## Co₅V₃TiScLi₃Ge₅ (Imm2)
r2SCAN+rVV10 results
shear modulus: 101 GPa
Young's modulus: 250 GPa

## RuBaN₃ (Cmcm)
r²SCAN results
occupation n_5p per Ba atom: 6.0
mean energy of the filled barium 5p states measured from the Fermi level: -13.96 eV
occupation n_4d per Ru atom: 6.4
mean energy of the filled ruthenium 4d states measured from the Fermi level: -3.80 eV
occupation n_2p per N atom: 3.6
mean energy of the filled nitrogen 2p states measured from the Fermi level: -5.79 eV

## Ga₂IrRuY (I4̄m2)
r²SCAN results
remark: metallic, and in good metals electrons carry most of the heat
Wiedemann–Franz estimate of κe at T = 300 K: 14 W/m-K
bulk modulus divided by modulus of rigidity: 3.56
longitudinal wave speed cL: 4.40 km s⁻¹
transverse wave speed cT: 1.99 km s⁻¹
average speed of sound: 2.24 km s⁻¹
Debye temperature θD: 256 K
κph,min: 0.68 W/m-K

## Sr2TeF2 (I4/mmm)
r²SCAN results
cv at 298 K: 0.343 J g⁻¹ K⁻¹

## silver zinc phosphate (P2₁/c)
r²SCAN results
elastic constant C44: 25.7 GPa
elastic constant C55: 14.6 GPa
elastic constant C66: 14.1 GPa
elastic constant C15: -2.2 GPa
elastic constant C25: 5.9 GPa
elastic constant C35: 4.9 GPa

## Sn₃RuCo₂Sc₃ (P6̄2m)
r²SCAN results
elastic constant C11: 192 GPa
elastic constant C12: 90.6 GPa
elastic constant C13: 72.9 GPa
elastic constant C33: 130 GPa
elastic constant C44: 69.8 GPa

## AgK₅I₄ (I4/mmm)
r²SCAN results
crystal density: 3.05 g/cc
formation energy with respect to competing phases: 50 meV/atom
cohesive energy of the solid: 2.53 eV/atom

## Ti(0001)–Sr-terminated SrSnO₃(010) interface
r2SCAN+rVV10 with HSE06 band edges results
barrier height ΦBn: -0.32 eV